compound, symmetry, system, theory, result
NbCu, P63/mmc, -, PBEsol, ρ_0λ along c 24.78 10⁻¹⁶ Ω m²; Poisson's ratio (Hill) 0.401; longitudinal sound velocity v_l (polycrystalline) 5.144 km s⁻¹; aggregate shear-wave velocity V_S 2.095 km s⁻¹; θ_D from the mean sound velocity 280.1 K
MoRuN, P4/nmm, same cell size and shape as TaRuN, r²SCAN, ρ_0λ along c 18.56 10⁻¹⁶ Ω m²
TaVMoP3, P3m1, same cell size and shape as TaNbMoP3, r²SCAN, ρ_0λ along c 27.07 10⁻¹⁶ Ω m²
CaRu2P2, I4/mmm, -, PBEsol, ρ_0λ along c 13.51 10⁻¹⁶ Ω m²
beta-lithium aluminide, -, "biaxial ε_∥ = +2%, (001) plane", r²SCAN, ρ_0λ along c 76.82 10⁻¹⁶ Ω m²; strain energy 2.867 meV per atom; mean in-plane stress (negative in compression) 1.428 GPa
rutile osmium dioxide, -, -, PBEsol, ρ_0λ along c 16.02 10⁻¹⁶ Ω m²
Zr2Ga, I4/mcm, -, r²SCAN, ρ_0λ along c 9.084 10⁻¹⁶ Ω m²
LaAl2Sb2, P-3m1, on the lattice of LaAl2Ge2, PBEsol, ρ_0λ along c 15.98 10⁻¹⁶ Ω m²
RhPtAl2, P4/mmm, -, PBEsol, ρ_0λ along c 24.80 10⁻¹⁶ Ω m²
IrCuAl2, P4/mmm, -, PBE, ρ_0λ along c 8.896 10⁻¹⁶ Ω m²
nickeline (nickel arsenide), -, -, PBEsol, ρ_0λ along c 7.690 10⁻¹⁶ Ω m²
rock salt scandium arsenide, Fm-3m, "biaxial ε_∥ = -2.4%, (001) plane", r²SCAN, ρ_0λ along c 50.94 10⁻¹⁶ Ω m²; strain energy 18.14 meV per atom; mean in-plane stress (negative in compression) -6.301 GPa
hexagonal tungsten carbide, P-6m2, "+2.4% uniaxial deformation along [0001], cell otherwise fixed", PBEsol, ρ_0λ along c 24.75 10⁻¹⁶ Ω m²; strain energy 17.37 meV per atom; axial stress under uniaxial loading (tensile positive) 21.96 GPa
yttrium nickel borocarbide, I4/mmm, "biaxial ε_∥ = -3%, (001) plane", PBEsol, ρ_0λ along c 9.217 10⁻¹⁶ Ω m²; strain energy 20.83 meV per atom; mean in-plane stress (negative in compression) -11.67 GPa
HfTiN2, P4/mmm, 1 + 1 superlattice, PBE, ρ_0λ along c 6.320 10⁻¹⁶ Ω m²
Zr2Mo2CN, I-4m2, -, PBEsol, ρ_0λ along c 19.61 10⁻¹⁶ Ω m²; Poisson's ratio (Hill) 0.309; longitudinal sound velocity v_l (polycrystalline) 6.085 km s⁻¹; aggregate shear-wave velocity V_S 3.200 km s⁻¹; θ_D from the mean sound velocity 441.2 K
AlB2-type titanium diboride, -, -, PBEsol, ρ_0λ along c 27.39 10⁻¹⁶ Ω m²
B2 IrAl, Pm-3m, "biaxially strained by -1.5% in the (001) plane, cell otherwise fixed", optB86b-vdW, ρ_0λ along c 18.95 10⁻¹⁶ Ω m²; strain energy 11.10 meV per atom; mean in-plane stress (negative in compression) -8.644 GPa
beryllium, P63/mmc, uniaxially strained by +1.2% along [0001], r²SCAN, ρ_0λ along c 27.08 10⁻¹⁶ Ω m²; strain energy 1.452 meV per atom; axial stress under uniaxial loading (tensile positive) 4.851 GPa
Na2Zn, I4/mcm, same cell size and shape as Na2Au, PBEsol, ρ_0λ along c 7.747 10⁻¹⁶ Ω m²
rock salt titanium carbide, Fm-3m, "biaxial ε_∥ = -1.6%, (001) plane", r²SCAN, ρ_0λ along c 24.16 10⁻¹⁶ Ω m²; strain energy 10.03 meV per atom; mean in-plane stress (negative in compression) -10.36 GPa
Hf2NbCN2, P3m1, same cell size and shape as Hf2ZrCN2, PBEsol, ρ_0λ along c 13.46 10⁻¹⁶ Ω m²
Mo2TaC2N, P-3m1, same cell size and shape as Hf2TaC2N, r²SCAN, ρ_0λ along c 14.90 10⁻¹⁶ Ω m²
Ni2Ga3, P-3m1, "biaxial ε_∥ = -1%, (0001) plane", r²SCAN, ρ_0λ along c 18.80 10⁻¹⁶ Ω m²; mean in-plane stress (negative in compression) -3.215 GPa